Computed values

Q: What does r²SCAN give for rhombohedral Ba₆IrPdAg₂ (space group R3)?
A: The C11 is 30.4 GPa, the C12 is 17.1 GPa, the C13 is 17.5 GPa, the C33 is 27.2 GPa, the C44 is 10.0 GPa and the C14 is -1.0 GPa.

Task: estimate the r²SCAN result for monoclinic Co₃Ir₇ (space group C2/m).
Answer: C11 535 GPa, C12 221 GPa, C13 149 GPa, C22 476 GPa, C23 217 GPa and C33 550 GPa

Q: What does r²SCAN give for tetragonal CuAl₄ (space group I4/m)?
A: The C16 is 9.8 GPa.

Task: estimate the r2SCAN+rVV10 result for monoclinic C₄H₁₄CdCl₂N₂O₅S (space group P2₁).
Answer: C44 7.4 GPa, C55 18.2 GPa, C66 9.8 GPa, C15 1.4 GPa, C25 -0.4 GPa and C35 8.7 GPa

Task: estimate the r2SCAN+rVV10 result for orthorhombic Ba₇BiSe₅ (space group Cmcm).
Answer: C44 14.8 GPa, C55 19.3 GPa and C66 28.7 GPa

Task: estimate the r²SCAN result for monoclinic Sc₃Rh₂Ge₄ (space group C2/m).
Answer: C44 50.0 GPa, C55 56.8 GPa, C66 73.7 GPa, C15 -0.6 GPa, C25 -6.7 GPa and C35 -44.0 GPa

Task: estimate the r2SCAN+rVV10 result for monoclinic LaGaSe₂ (space group C2).
Answer: C44 37.2 GPa, C55 36.9 GPa, C66 26.9 GPa, C15 -1.8 GPa, C25 -2.4 GPa and C35 -3.4 GPa

Task: estimate the r²SCAN result for monoclinic Fe₃Co₂Pt₄ (space group C2/m).
Answer: C11 328 GPa, C12 177 GPa, C13 138 GPa, C22 258 GPa, C23 200 GPa and C33 332 GPa

Task: estimate the r²SCAN result for orthorhombic Nb₄MoRh₅ (space group Pmmm).
Answer: C11 419 GPa, C12 179 GPa, C13 135 GPa, C22 411 GPa, C23 178 GPa and C33 393 GPa

Q: What does r2SCAN+rVV10 give for triclinic C₂₆H₈F₂N₄S₄ (space group P1̄)?
A: The C24 is -1.4 GPa, the C25 is 1.4 GPa, the C26 is 0.4 GPa, the C34 is -11.3 GPa, the C35 is 2.9 GPa and the C36 is -3.8 GPa.

Q: What does r²SCAN give for orthorhombic Y₂InSn (space group Amm2)?
A: The C11 is 120 GPa, the C12 is 52.6 GPa, the C13 is 28.3 GPa, the C22 is 106 GPa, the C23 is 33.0 GPa and the C33 is 146 GPa.